DFT results

1. ZrMn6Ge5Sb (#187): r²SCAN minimum Mn–Ge interatomic distance 2.51 Å, minimum Mn–Sb interatomic distance 2.62 Å, minimum Zr–Ge interatomic distance 2.78 Å
2. C30H32N6O2 (#2): r²SCAN+rVV10 minimum C–H interatomic distance 1.08 Å, shortest N–N bond length 1.30 Å, minimum C–N interatomic distance 1.35 Å, minimum C–O interatomic distance 1.35 Å, shortest C–C bond length 1.38 Å